Calculated properties

r2SCAN meta-GGA predicts that Y₃Ag₄Sn₂Si₂ [Immm] has a bare intraband plasma frequency ħω_p of 2.92 eV, a minimum Drude plasma frequency over polarization directions of 1.97 eV, an energy of the lowest-lying plasmon of 13.18 eV, a total solar absorptance of an opaque surface of 49 %, a T_lum (film thickness 10 nm) of 23 % and a width of the hyperbolic region of 0.00 eV. r2SCAN+rVV10 predicts that Ba3RhBi [Pm-3m] has a bare intraband plasma frequency ħω_p of 1.99 eV, an energy of the lowest-lying plasmon of 8.03 eV, a total solar absorptance of an opaque surface of 56 %, a T_lum (film thickness 10 nm) of 31 % and a mean imaginary part of the interband dielectric function from 800 to 2500 nm of 13. r2SCAN meta-GGA gives Cr₄GaC₂As [P6̄m2] a bare intraband plasma frequency ħω_p of 2.54 eV, a minimum Drude plasma frequency over polarization directions of 2.10 eV, an energy of the lowest-lying plasmon of 20.87 eV, a total solar absorptance of an opaque surface of 47 %, a T_lum (film thickness 10 nm) of 22 % and a width of the hyperbolic region of 0.00 eV. r2SCAN meta-GGA gives Pt₂AgZn₆ [C2/m] a bare intraband plasma frequency ħω_p of 6.79 eV, a minimum Drude plasma frequency over polarization directions of 6.26 eV, an energy of the lowest-lying plasmon of 12.39 eV, a plasmonic quality factor −ε_1/ε_2 at 633 nm of 0.75, a total solar absorptance of an opaque surface of 28 % and a T_lum (film thickness 10 nm) of 28 %. r2SCAN meta-GGA predicts that ordered BaSn₀.₅Ge₀.₅ [P2₁/m] has a bare intraband plasma frequency ħω_p of 1.74 eV, a minimum Drude plasma frequency over polarization directions of 0.81 eV, an energy of the lowest-lying plasmon of 10.07 eV, a total solar absorptance of an opaque surface of 60 %, a T_lum (film thickness 10 nm) of 32 % and a width of the hyperbolic region of 0.00 eV. r2SCAN meta-GGA predicts that Yb₂SnGe₂ [P4/mbm] has a bare intraband plasma frequency ħω_p of 2.90 eV, a minimum Drude plasma frequency over polarization directions of 2.50 eV, an energy of the lowest-lying plasmon of 14.13 eV, a total solar absorptance of an opaque surface of 42 %, a T_lum (film thickness 10 nm) of 19 % and a width of the hyperbolic region of 0.00 eV. r2SCAN meta-GGA gives CaPd₄ZnGa₂ [R3̄m] a bare intraband plasma frequency ħω_p of 5.71 eV, a minimum Drude plasma frequency over polarization directions of 4.54 eV, an energy of the lowest-lying plasmon of 12.29 eV, a plasmonic quality factor −ε_1/ε_2 at 633 nm of 0.67, a total solar absorptance of an opaque surface of 31 % and a T_lum (film thickness 10 nm) of 40 %. r2SCAN meta-GGA predicts that In₄Ga₅ [I4/mmm] has a bare intraband plasma frequency ħω_p of 9.20 eV, a minimum Drude plasma frequency over polarization directions of 8.99 eV, an energy of the lowest-lying plasmon of 12.25 eV, a plasmonic quality factor −ε_1/ε_2 at 633 nm of 2.4, a total solar absorptance of an opaque surface of 9 % and a T_lum (film thickness 10 nm) of 10 %. r2SCAN meta-GGA predicts that Zr₄RuCu [Cmmm] has a bare intraband plasma frequency ħω_p of 3.76 eV, a minimum Drude plasma frequency over polarization directions of 3.43 eV, an energy of the lowest-lying plasmon of 16.82 eV, a plasmonic quality factor −ε_1/ε_2 at 633 nm of 0.06, a total solar absorptance of an opaque surface of 38 % and a T_lum (film thickness 10 nm) of 18 %. r2SCAN meta-GGA gives Sr₂Ag₃Zn₄In [P4̄m2] a bare intraband plasma frequency ħω_p of 5.12 eV, a minimum Drude plasma frequency over polarization directions of 4.15 eV, an energy of the lowest-lying plasmon of 9.88 eV, a plasmonic quality factor −ε_1/ε_2 at 633 nm of 1.5, a total solar absorptance of an opaque surface of 24 % and a T_lum (film thickness 10 nm) of 35 %. r2SCAN+rVV10 predicts that 1T-manganese diselenide has a bare intraband plasma frequency ħω_p of 2.82 eV, an energy of the lowest-lying plasmon of 20.23 eV, a total solar absorptance of an opaque surface of 55 %, a T_lum (film thickness 10 nm) of 29 %, a width of the hyperbolic region of 0.00 eV and a mean imaginary part of the interband dielectric function from 800 to 2500 nm of 16. r2SCAN meta-GGA predicts that Rb₂Au₂Pb [C2/c] has a bare intraband plasma frequency ħω_p of 1.94 eV, a minimum Drude plasma frequency over polarization directions of 1.64 eV, an energy of the lowest-lying plasmon of 7.06 eV, a total solar absorptance of an opaque surface of 53 %, a T_lum (film thickness 10 nm) of 39 % and a width of the hyperbolic region of 0.00 eV. r2SCAN meta-GGA gives Rh6Zn5Ga [Cmmm] a bare intraband plasma frequency ħω_p of 6.69 eV, a minimum Drude plasma frequency over polarization directions of 6.59 eV, an energy of the lowest-lying plasmon of 15.94 eV, a total solar absorptance of an opaque surface of 37 %, a T_lum (film thickness 10 nm) of 30 % and a width of the hyperbolic region of 0.00 eV. r2SCAN meta-GGA predicts that Y₄NS₃ [I4/mmm] has a bare intraband plasma frequency ħω_p of 5.28 eV, a minimum Drude plasma frequency over polarization directions of 4.02 eV, an energy of the lowest-lying plasmon of 2.52 eV, an optical transparency window width ΔE above the plasmon of 0.52 eV, a plasmonic quality factor −ε_1/ε_2 at 633 nm of 2.7 and a total solar absorptance of an opaque surface of 32 %. r2SCAN meta-GGA predicts that ordered Zr₀.₈Ti₀.₂Fe [P4/mmm] has a bare intraband plasma frequency ħω_p of 5.21 eV, a minimum Drude plasma frequency over polarization directions of 4.44 eV, an energy of the lowest-lying plasmon of 17.71 eV, a total solar absorptance of an opaque surface of 43 %, a T_lum (film thickness 10 nm) of 24 % and a width of the hyperbolic region of 0.00 eV. r2SCAN meta-GGA gives LaY₂Ir₇Cu₂ [R3̄m] a bare intraband plasma frequency ħω_p of 2.53 eV, a minimum Drude plasma frequency over polarization directions of 1.89 eV, an energy of the lowest-lying plasmon of 13.80 eV, a plasmonic quality factor −ε_1/ε_2 at 633 nm of 0.46, a total solar absorptance of an opaque surface of 35 % and a T_lum (film thickness 10 nm) of 19 %. r2SCAN meta-GGA gives Ca₂Ni₃IrGe₄ [P4̄m2] a bare intraband plasma frequency ħω_p of 4.32 eV, a minimum Drude plasma frequency over polarization directions of 2.57 eV, an energy of the lowest-lying plasmon of 16.12 eV, a plasmonic quality factor −ε_1/ε_2 at 633 nm of 0.49, a total solar absorptance of an opaque surface of 38 % and a T_lum (film thickness 10 nm) of 35 %. r2SCAN meta-GGA predicts that BaLaPd₂Sn₄ [Amm2] has a bare intraband plasma frequency ħω_p of 4.27 eV, a minimum Drude plasma frequency over polarization directions of 2.97 eV, an energy of the lowest-lying plasmon of 11.67 eV, a total solar absorptance of an opaque surface of 47 %, a T_lum (film thickness 10 nm) of 31 % and a width of the hyperbolic region of 0.00 eV. r2SCAN meta-GGA gives Sc₆RuBi₂ [P6̄2m] a bare intraband plasma frequency ħω_p of 1.69 eV, a minimum Drude plasma frequency over polarization directions of 1.51 eV, an energy of the lowest-lying plasmon of 14.10 eV, a total solar absorptance of an opaque surface of 51 %, a T_lum (film thickness 10 nm) of 36 % and a width of the hyperbolic region of 0.00 eV. r2SCAN meta-GGA predicts that Y₂ScMg₈ [C2/m] has a bare intraband plasma frequency ħω_p of 3.09 eV, a minimum Drude plasma frequency over polarization directions of 2.79 eV, an energy of the lowest-lying plasmon of 11.32 eV, a plasmonic quality factor −ε_1/ε_2 at 633 nm of 0.55, a total solar absorptance of an opaque surface of 33 % and a T_lum (film thickness 10 nm) of 26 %. r2SCAN meta-GGA gives Mg₂ZnGa [P2₁/m] a bare intraband plasma frequency ħω_p of 7.00 eV, a minimum Drude plasma frequency over polarization directions of 4.89 eV, an energy of the lowest-lying plasmon of 12.68 eV, a plasmonic quality factor −ε_1/ε_2 at 633 nm of 0.32, a total solar absorptance of an opaque surface of 26 % and a T_lum (film thickness 10 nm) of 10 %. r2SCAN meta-GGA gives Y₃Ir₂AuZn₃ [P6̄2m] a bare intraband plasma frequency ħω_p of 3.52 eV, a minimum Drude plasma frequency over polarization directions of 2.84 eV, an energy of the lowest-lying plasmon of 12.93 eV, a plasmonic quality factor −ε_1/ε_2 at 633 nm of 0.42, a total solar absorptance of an opaque surface of 38 % and a T_lum (film thickness 10 nm) of 28 %. r2SCAN meta-GGA predicts that Ni₂ZrIn [Pmma] has a bare intraband plasma frequency ħω_p of 3.68 eV, a minimum Drude plasma frequency over polarization directions of 2.48 eV, an energy of the lowest-lying plasmon of 13.50 eV, a plasmonic quality factor −ε_1/ε_2 at 633 nm of 0.19, a total solar absorptance of an opaque surface of 39 % and a T_lum (film thickness 10 nm) of 23 %. r2SCAN meta-GGA gives ZnIn₇ [Fm3̄m] a bare intraband plasma frequency ħω_p of 9.47 eV, an energy of the lowest-lying plasmon of 11.07 eV, a plasmonic quality factor −ε_1/ε_2 at 633 nm of 2.6, a total solar absorptance of an opaque surface of 9 %, a T_lum (film thickness 10 nm) of 14 % and a mean imaginary part of the interband dielectric function from 800 to 2500 nm of 51.